r²SCAN+rVV10 run on GeSe2Sr (Pmc21, orthorhombic) finished: Vzz at the Sr nucleus = 3.10 ×10²¹ V/m², EFG asymmetry parameter η at the Sr site = 0.89, abs(CQ) for Sr = 22.9 MHz, highest-frequency Sr NQR line = 3.55 MHz, Vzz at the Ge nucleus = -13.4 ×10²¹ V/m², EFG asymmetry parameter η at the Ge site = 0.05
r2SCAN run on sodium trithiophosphate (Na3POS3) (Cmc21, orthorhombic) finished: Vzz at the P nucleus = -2.23 ×10²¹ V/m², EFG asymmetry parameter η at the P site = 0.74, Vzz at the O nucleus = 9.20 ×10²¹ V/m², EFG asymmetry parameter η at the O site = 0.05, abs(CQ) for O = 5.69 MHz, highest-frequency O NQR line = 1.71 MHz
r2SCAN run on Cr2RhC (R3m) finished: Vzz at the Rh nucleus = -1.06 ×10²¹ V/m², EFG asymmetry parameter η at the Rh site = 0.12, Vzz at the C nucleus = 0.43 ×10²¹ V/m², EFG asymmetry parameter η at the C site = 0.12
r²SCAN+rVV10 run on AcBiS4Tl2 (P2/m, monoclinic) finished: Vzz at the Bi nucleus = -3.03 ×10²¹ V/m², EFG asymmetry parameter η at the Bi site = 0.83, abs(CQ) for Bi = 30.9 MHz, highest-frequency Bi NQR line = 4.86 MHz, Vzz at the Ac nucleus = 14.9 ×10²¹ V/m², EFG asymmetry parameter η at the Ac site = 0.43
r2SCAN run on Pd2Pt9Ti (P4/mmm, tetragonal) finished: Vzz at the Ti nucleus = -1.01 ×10²¹ V/m², EFG asymmetry parameter η at the Ti site = 0.00, abs(CQ) for Ti = 6.00 MHz, highest-frequency Ti NQR line = 1.29 MHz, Vzz at the Pd nucleus = -1.84 ×10²¹ V/m², EFG asymmetry parameter η at the Pd site = 0.00
r²SCAN+rVV10 run on CoSe2Te (P21/m, monoclinic) finished: Vzz at the Co nucleus = 1.68 ×10²¹ V/m², EFG asymmetry parameter η at the Co site = 0.94, abs(CQ) for Co = 17.1 MHz, highest-frequency Co NQR line = 3.31 MHz, Vzz at the Te nucleus = -65.0 ×10²¹ V/m², EFG asymmetry parameter η at the Te site = 0.06
r²SCAN+U run on FeGe2MgO6 (C2/c, monoclinic) finished: Vzz at the Mg nucleus = -1.90 ×10²¹ V/m², EFG asymmetry parameter η at the Mg site = 0.14, abs(CQ) for Mg = 9.12 MHz, highest-frequency Mg NQR line = 2.73 MHz, Vzz at the Fe nucleus = 18.0 ×10²¹ V/m², EFG asymmetry parameter η at the Fe site = 0.25
r2SCAN run on AsBNb3 (Cmcm, orthorhombic) finished: Vzz at the B nucleus = -0.27 ×10²¹ V/m², EFG asymmetry parameter η at the B site = 0.19, abs(CQ) for B = 0.261 MHz, highest-frequency B NQR line = 0.131 MHz, Vzz at the As nucleus = -5.13 ×10²¹ V/m², EFG asymmetry parameter η at the As site = 0.05
r²SCAN+rVV10 run on AcAlBaSe4 (P21/m, monoclinic) finished: Vzz at the Ba nucleus = -4.40 ×10²¹ V/m², EFG asymmetry parameter η at the Ba site = 0.39, abs(CQ) for Ba = 25.1 MHz, highest-frequency Ba NQR line = 12.9 MHz, Vzz at the Al nucleus = -0.50 ×10²¹ V/m², EFG asymmetry parameter η at the Al site = 0.30
r2SCAN run on germanium oxide (GeO2) (Ama2, orthorhombic) finished: Vzz at the Ge nucleus = 1.00 ×10²¹ V/m², EFG asymmetry parameter η at the Ge site = 0.28, abs(CQ) for Ge = 4.74 MHz, highest-frequency Ge NQR line = 0.786 MHz
r2SCAN run on InSr3Zn2 (Cmmm, orthorhombic) finished: Vzz at the Zn nucleus = -0.98 ×10²¹ V/m², EFG asymmetry parameter η at the Zn site = 0.40, abs(CQ) for Zn = 2.90 MHz, highest-frequency Zn NQR line = 0.844 MHz, Vzz at the In nucleus = 3.77 ×10²¹ V/m², EFG asymmetry parameter η at the In site = 0.02
r²SCAN+rVV10 run on Cl10PU (P-1, triclinic) finished: Vzz at the P nucleus = -0.21 ×10²¹ V/m², EFG asymmetry parameter η at the P site = 0.65
r²SCAN+rVV10 run on As2Fr4Hg (R-3m, rhombohedral) finished: Vzz at the As nucleus = 14.4 ×10²¹ V/m², EFG asymmetry parameter η at the As site = 0.00, abs(CQ) for As = 108 MHz, highest-frequency As NQR line = 54.1 MHz
r²SCAN+rVV10 run on K5Pb2S5 (C2/m, monoclinic) finished: Vzz at the Pb nucleus = -31.0 ×10²¹ V/m², EFG asymmetry parameter η at the Pb site = 0.29
r²SCAN+U run on Cs2CrCl5·4H2O (C2/c) finished: Vzz at the Cs nucleus = -1.59 ×10²¹ V/m², EFG asymmetry parameter η at the Cs site = 0.31, abs(CQ) for Cs = 0.132 MHz, highest-frequency Cs NQR line = 0.028 MHz, Vzz at the Cr nucleus = 1.12 ×10²¹ V/m², EFG asymmetry parameter η at the Cr site = 0.89
r2SCAN run on KN2P (I-42d, tetragonal) finished: Vzz at the N nucleus = 6.80 ×10²¹ V/m², EFG asymmetry parameter η at the N site = 0.04, abs(CQ) for N = 3.36 MHz, highest-frequency N NQR line = 2.55 MHz